## amorphous SiO2/largely crystalline HfO2 with an oxide layer of 75% Pa and 25% B
r2SCAN meta-GGA results
remark: a learned potential made the glass
threshold-voltage change (ΔVTH): -0.244 V
change in thickness on adding the layer: 3.013 Å
formation energy E_f per cation (crystalline oxide reference): 0.195 eV

## amorphous SiO2/HfO2 stack with an oxide layer whose cations are 50% beryllium and 50% neodymium
r2SCAN meta-GGA results
remark: a learned potential made the glass
threshold-voltage change (ΔVTH): -0.224 V
change in thickness on adding the layer: 1.89 Å
formation energy E_f per cation (crystalline oxide reference): -0.080 eV